Simulation summary

Crystal  Symmetry  Case  Functional  Remark  Result
ZrSiO4  I41/amd  vacancy of O next to interstitial H  HSE06 hybrid DFT  the atom fills the vacancy  ε(+1/+3) − E_v 2.30 eV; E_c − ε(+1/+3) 4.15 eV; ε(−1/+1) − E_v 5.41 eV; E_c − ε(−1/+1) 1.05 eV
ZnAl2O4 spinel  Fd-3m, no. 227  V_O  DD-RSH-CAM  further charges may be stable  ε(+1/+2) − E_v 4.29 eV; E_c − ε(+1/+2) 3.62 eV; ε(0/+1) − E_v 4.62 eV; E_c − ε(0/+1) 3.30 eV
beta-Li3PO4  -  O_i  r2SCAN with HSE06 band edges  -  ε(0/+1) − E_v 1.35 eV; E_c − ε(0/+1) 6.66 eV; ε(−1/0) − E_v 4.08 eV; E_c − ε(−1/0) 3.93 eV; ε(−2/−1) − E_v 4.55 eV; E_c − ε(−2/−1) 3.46 eV
ordered Mg0.5Zn0.5Te  P-4m2, no. 115  V_Te  HSE06 hybrid DFT  further charges may be stable  ε(0/+2) − E_v 1.29 eV; E_c − ε(0/+2) 1.25 eV; ε(−2/0) − E_v 2.26 eV; E_c − ε(−2/0) 0.28 eV
HfSiO4  I41/amd, no. 141  Ti_Hf-B_Si associate  r2SCAN meta-GGA  the host may rearrange around B_Si–Ti_Hf(+1)  ε(0/+1) − E_v 0.04 eV
GaPSeS3  P1, no. 1  V_Se  DD-RSH-CAM  -  ε(+1/+2) − E_v 0.88 eV; E_c − ε(+1/+2) 2.79 eV; ε(0/+1) − E_v 1.26 eV; E_c − ε(0/+1) 2.41 eV; ε(−1/0) − E_v 2.52 eV; E_c − ε(−1/0) 1.15 eV
theta-Al2O3  -  V_O-N_O associate  HSE06 hybrid DFT  a lower state of N_O–v_O(+2) may be missing  ε(+2/+3) − E_v 0.26 eV; E_c − ε(+2/+3) 6.31 eV; ε(+1/+2) − E_v 1.22 eV; E_c − ε(+1/+2) 5.35 eV
magnesium tin nitride MgSnN2  I-42d, no. 122  Mg_Sn  HSE06 hybrid DFT  further charges may be stable  ε(−1/0) − E_v 0.70 eV; E_c − ε(−1/0) 1.48 eV; ε(−2/−1) − E_v 1.30 eV; E_c − ε(−2/−1) 0.88 eV
Na2CaP2S6·8H2O  C2/c, no. 15  V_H, site 8f at 0.14 0.5 0.8  HSE06 hybrid DFT  -  ε(−1/+1) − E_v 1.64 eV; E_c − ε(−1/+1) 2.83 eV
glassy Si36.36O45.45N18.18  -  V_N, mean over sites  HSE06 hybrid DFT  this method failed its lab check in oxides; a learned potential made the glass; HSE06 spreads holes too much in silica  ε(0/+1) − E_v 2.77 eV; E_c − ε(0/+1) 2.69 eV; ε(−1/0) − E_v 3.22 eV; E_c − ε(−1/0) 2.24 eV; ε(−1/+1) − E_v 2.99 eV; E_c − ε(−1/+1) 2.46 eV
Ag2CdSiTeSe3  Cm  Ag vacancy  r2SCAN+rVV10 with HSE06 band edges  -  ε(−1/0) − E_v 0.10 eV; E_c − ε(−1/0) 1.11 eV
BiSb7Te12  C2/m, no. 12  N_Te, site 8j at 0.03 0.38 0.35  HSE06 hybrid DFT  -  ε(−1/0) − E_v 0.00 eV; E_c − ε(−1/0) 0.48 eV
ceria (CeO2)  Fm-3m  Fe on Ce's site  r2SCAN with HSE06 band edges  further charges may be stable  ε(−1/0) − E_v 1.42 eV; E_c − ε(−1/0) 2.09 eV; ε(−2/−1) − E_v 2.69 eV; E_c − ε(−2/−1) 0.82 eV
potassium titanium oxide K2TiO3  Cmcm, no. 63  O_i  r2SCAN with HSE06 band edges  further charges may be stable  ε(−1/0) − E_v 2.98 eV; E_c − ε(−1/0) 2.21 eV; ε(−2/−1) − E_v 3.11 eV; E_c − ε(−2/−1) 2.08 eV
Ag2AlBS4  I-4  interstitial H  HSE06 hybrid DFT  -  ε(−1/+1) − E_v 1.50 eV; E_c − ε(−1/+1) 1.73 eV
calcium zinc oxide Ca5ZnO6  C2/m, no. 12  Li_Zn  DD-RSH-CAM  further charges may be stable  ε(0/+1) − E_v 1.12 eV; E_c − ε(0/+1) 5.45 eV; ε(−1/0) − E_v 1.63 eV; E_c − ε(−1/0) 4.94 eV
NaPbB5O9  P21/c, no. 14  N_O, site 4e at 0.43 0.63 0.73  HSE06 hybrid DFT  -  ε(+2/+3) − E_v 0.08 eV; E_c − ε(+2/+3) 5.86 eV; ε(+1/+2) − E_v 0.78 eV; E_c − ε(+1/+2) 5.16 eV; ε(0/+1) − E_v 1.02 eV; E_c − ε(0/+1) 4.93 eV
Ca2Al2Sn2O9  Pbcn  O vacancy, site 8d at 0.01 0.23 0.93  HSE06 hybrid DFT  further charges may be stable  ε(0/+2) − E_v 3.22 eV; E_c − ε(0/+2) 1.62 eV
two-layer pseudowollastonite (CaSiO3)  -  C_O, site 8f at 0.11 0.31 0.75  HSE06 hybrid DFT  further charges may be stable  ε(+2/+4) − E_v 0.79 eV; E_c − ε(+2/+4) 5.75 eV; ε(+1/+2) − E_v 1.88 eV; E_c − ε(+1/+2) 4.66 eV; ε(0/+1) − E_v 3.03 eV; E_c − ε(0/+1) 3.51 eV
monoclinic HfO2  -  Sn_Hf-La_Hf associate  r2SCAN meta-GGA  -  ε(−1/0) − E_v 0.38 eV; ε(−3/−1) − E_v 3.98 eV
aluminum vanadium oxide AlVO4  C2/m, no. 12  Mg_Al  r2SCAN with HSE06 band edges  -  ε(−1/0) − E_v 0.75 eV; E_c − ε(−1/0) 3.12 eV
aluminum tantalum oxide AlTaO4  I41md, no. 109  W_Ta  HSE06 hybrid DFT  -  ε(0/+1) − E_v 2.59 eV; E_c − ε(0/+1) 1.68 eV
BaGeSi3O9  P-6c2, no. 188  Ge_Si  r2SCAN with HSE06 band edges  -  ε(−2/0) − E_v 5.31 eV; E_c − ε(−2/0) 0.68 eV
gamma-Sr2GeSe4  -  V_Se, site 8c at 0.06 0.28 0.14  HSE06 hybrid DFT  further charges may be stable  ε(+1/+2) − E_v 0.82 eV; E_c − ε(+1/+2) 1.88 eV; ε(0/+1) − E_v 0.92 eV; E_c − ε(0/+1) 1.78 eV